1. FeB-type PtNd: DFT (r2SCAN) (remark: metallic, and in good metals electrons carry most of the heat) K/μ 3.21, speed of sound (longitudinal) 3.49 km s⁻¹, transverse speed of sound 1.64 km s⁻¹, Debye velocity 1.85 km s⁻¹, Debye temp. 190 K, glass limit of κ_lat 0.45 W m-1 K-1
2. Be2Er2GeO7 (P-421m, #113): r2SCANh (remark: without LO-TO splitting) highest Γ-point phonon frequency 1004 cm-1
3. chalcopyrite zinc tin diarsenide (I-42d, #122), conduction electrons: r2SCAN+SOC (remark: The undoped crystal's own electrons and holes change the coefficient by 10 μV/K or more up to 10¹⁸ per cm³ at 900 K, and the second set's often at heavier doping and lower temperature too. Those values hang on the gap, and on giving electrons and holes the same relaxation time. r2SCAN usually makes a gap too narrow. HSE06 gives these bands a gap of 0.71 eV) Seebeck coefficient at 600 K and a carrier concentration of 1e+18 cm⁻³ -169 uV/K, Seebeck coefficient at 600 K and a carrier concentration of 1e+19 cm⁻³ -80 uV/K
4. Ag2BaSiSe2S2 (C2, #5): r2SCAN+rVV10 mean onsite force constant of the silver atoms 51 N/m, mean onsite force constant of the barium atoms 62 N/m, mean onsite force constant of the silicon atoms 271 N/m, mean onsite force constant of the selenium atoms 127 N/m, mean onsite force constant of the sulfur atoms 130 N/m
5. Al2ScGe2 (P-3m1, #164): DFT (r2SCAN) mean imaginary part of the interband dielectric function from 800 to 2500 nm 18
6. (110) half-Heusler FeVSb surface, terminated by FeVSb over FeVSb: DFT (r2SCAN) azimuthally averaged tensile surface stress 0.1 N/m
7. PtRh3Ba8 (R-3m, #166): r2SCAN+rVV10 Re(ε) at 633 nm 3.7, Im(ε) at 633 nm 11
8. TlNiC2O6 (R-3, #148): r2SCAN+U calculated minimum vertical gap between the valence and conduction bands 0.37 eV, calculated electronic band gap Eg with SOC included 0.19 eV
9. HfTiGe4 (Amm2), +2.4% biaxial strain in the (001) plane, other dimensions held: DFT (PBEsol) lowest optical-branch frequency at the BZ center (negative for an imaginary mode) 83.84 cm-1
10. Zn4ZrHf (F-43m, #216), Al substitutional on Zn, substituted fraction x = 1/16: DFT (PBEsol) DOS near EF (about ±0.4 eV) 0.919 states/eV per atom
11. Pt2Co (Immm, #71), magnetic ordering: 90° spiral: AM05 DOS near EF (about ±0.4 eV) 1.431 states/eV per atom, highest spin moment of any atom 1.909 μB
12. alpha-Zn2BaAs2: DFT (r2SCAN) specific heat cv at 298 K 0.287 J/g·K